Calculated properties

r2SCAN+rVV10 predicts that Hf3ZrS8 (space group R-3m) has a distance to the convex hull of 8 meV atom⁻¹, a cohesive energy (E_coh) of 6.02 eV atom⁻¹, a mass density of 5.31 g/cm³ and a SOC-corrected formation energy of -1.794 eV atom⁻¹.
DFT-r2SCAN gives Pd2 Te1 (space group Pnma, orthorhombic) a d_NN(Pd–Te) of 2.63 angstrom.
r2SCAN shifted to the HSE06 gap gives K1 Li1 Mg1 O2 (space group C2/m, monoclinic) an energy at which direct absorption first reaches 1 per micrometre of 5.22 eV, a calculated onset–gap separation (E_onset − E_gap) of 0.09 eV, an energy at which direct absorption first reaches 10 per micrometre of 5.89 eV, an absorption coefficient at 589 nm from direct transitions of 0.00 per μm and an ideal solar cell efficiency η (thickness L = 0.5 μm, direct absorption) of 0.0 %.
DFT-r2SCAN gives T-Mg3Mn2Al18 (remark: without LO-TO splitting) a maximum zone-center phonon frequency (no LO-TO splitting) of 393 1/cm.
r2SCAN + spin-orbit coupling gives electrons as charge carriers in B2 IrAl (space group Pm-3m, cubic) (remark: The undoped crystal's own electrons and holes change the coefficient by 10 μV/K or more up to 10²¹ per cm³ at 300 K, up to 10²¹ at 600 K and up to 10²¹ at 900 K, and the second set's often at heavier doping and lower temperature too. Those values hang on the overlap, and on giving electrons and holes the same relaxation time. HSE06 gives these bands no gap) a thermopower at 600 K for a doping level of 1e+18 cm⁻³ of -6 uV/K, a thermopower at 600 K for a doping level of 1e+19 cm⁻³ of -6 uV/K, a thermopower at 600 K for a doping level of 1e+20 cm⁻³ of -7 uV/K and a thermopower at 600 K for a doping level of 1e+21 cm⁻³ of -9 uV/K.
r2SCAN+rVV10 predicts that the palladium monotelluride (0001) (P6_3/mmc)/magnesium stannide (111) (Fm-3m) interface (remark: this method failed a lab check: work of separation) has a work per unit area to separate the interface into two free surfaces of 1.87 J/m².
DFT-r2SCAN predicts that Al3 Ca2 Zn1 (space group Cm, monoclinic) has an elastic tensor component C46 of 12.9 GPa.
DFT-PBEsol gives the (110) surface of Pb3 Se4 Sn1 (space group P4/mmm, tetragonal) (film thickness 9.1 Å) a CBM depth below vacuum of 3.8 eV.
DFT-PBEsol predicts that Al2 As2 In1 P1 (space group P3m1, trigonal) (+2% strain applied along the [0001] axis) has a wavenumber of the lowest-lying optical phonon at the Brillouin zone centre (negative if imaginary) of 48.95 1/cm, a lattice thermal conductivity at 300 K, averaged over x, y and z of 17.18 W/(m K), a κ_lat ⊥ c at 300 K of 20.00 W/(m K), a lattice thermal conductivity in the c direction at 300 K of 11.54 W/(m K) and a direction-averaged lattice contribution to the thermal conductivity at 300 K with every element isotopically pure of 17.19 W/(m K).
DFT-HSE06 predicts that O6 Os1 Rh1 Sr1 (space group P312, trigonal) has a calculated direct band gap of 1.21 eV.
r2SCAN+rVV10 shifted to the HSE06 gap predicts that In2 S4 Te1 (space group I4/m, tetragonal) has a refractive index in the long-wavelength limit of 2.73, an optical permittivity ε_opt of 7.46, an optical constant n at 589 nm of 3.01, a long-wavelength birefringence of 0.438, a birefringence at a wavelength of 589 nm of 0.623 and an energy at which direct absorption first reaches 1 per micrometre of 2.82 eV.
DFT-r2SCAN predicts that Fe1 O6 Pu1 Tl1 (space group P-31c, trigonal) has an electron effective mass of 5.80 m0.
DFT-r2SCAN gives Ag2 Pd1 Sn1 (space group F-43m, cubic) a real part of the relative permittivity at 633 nm of -5.7 and an absorptive part ε_2 of the complex permittivity for 633 nm light of 2.1.
DFT-r2SCAN predicts that C2 N2 S2 Sr1 (space group C2/c, monoclinic) has an electron-phonon contribution to the band gap temperature coefficient at 300 K (fixed lattice) of -1.60 meV/K, a band gap ZPR at fixed lattice parameters of -416 meV and an electron-phonon renormalization of the band gap at 300 K (fixed lattice) of -756 meV.
DFT-HSE06 gives K3 S6 Ti1 U2 (space group C2/m, monoclinic) a calculated direct band gap of 0.58 eV.
r2SCAN+rVV10 with HSE06 band edges gives N on O's site in TiSnO3 (space group P21/m) (site 2e at 0.31 0.25 0.39, in the growth that favours it most) (remark: further charges may be stable) an energy of formation for net charge +2 with the electron chemical potential at the VBM of 1.06 eV, an energy of formation for net charge +1 with the electron chemical potential at the VBM of 1.30 eV and an energy of formation for net charge -1 with the electron chemical potential at the VBM of 2.77 eV.
DFT-r2SCAN predicts that Ni1 Pd2 Y8 (space group C2/m, monoclinic) has a modulus of rigidity of 22.2 GPa, a modulus of elasticity of 58.7 GPa, a Poisson ratio of 0.32, a mass density of 5.68 g/cm³, a bulk modulus under hydrostatic loading of 55.1 GPa and an A_U of 0.64.
DFT-r2SCAN gives Cu1 In1 S5 Zn3 (space group Cm, monoclinic) a volume per atom of 20 Å³/atom.
HSE06 + spin-orbit coupling gives electrons in BaSrPdO3 (space group C2/m) a max. power factor/τ (T = 300 K) of 26 ×10¹⁰ W/(m K² s), a max. power factor/τ (T = 600 K) of 51 ×10¹⁰ W/(m K² s) and a max. power factor/τ (T = 900 K) of 74 ×10¹⁰ W/(m K² s).
r2SCAN+rVV10 gives the aluminum arsenide (110) (F-43m)/silica(100) (P4_12_12) interface a shortest distance across the interface of 1.73 angstrom.
r2SCAN+rVV10 gives P63/mmc Zr3Al3C5(0001) on Pbcn CaNb2O6(100) a shortest distance across the interface of 1.72 angstrom and an interface dipole of 2.53 eV.
DFT-r2SCAN predicts that Fe15 Rh1 (space group Pm-3m, cubic) has an elastic tensor component C11 of 228 GPa, an elastic tensor component C12 of 161 GPa and an elastic tensor component C44 of 87.2 GPa.